According to r2SCAN+rVV10, C$_{4}$H$_{9}$NaO$_{7}$ (P$\bar{1}$, triclinic) has a vibrational entropy at 50 K of 27 J/(mol K), a vibrational entropy at 100 K of 84 J/(mol K), a vibrational entropy at 200 K of 189 J/(mol K), a vibrational entropy at 298 K of 275 J/(mol K), a vibrational entropy at 600 K of 485 J/(mol K) and a vibrational entropy at 1000 K of 680 J/(mol K).
According to r2SCAN+rVV10, SrCaSn2Te4 (P2/m) has a vibrational entropy at 50 K of 74.4 J/(mol K), a vibrational entropy at 100 K of 176.0 J/(mol K), a vibrational entropy at 200 K of 302.4 J/(mol K), a vibrational entropy at 298 K of 380.0 J/(mol K), a vibrational entropy at 600 K of 518.4 J/(mol K) and a vibrational entropy at 1000 K of 620.0 J/(mol K).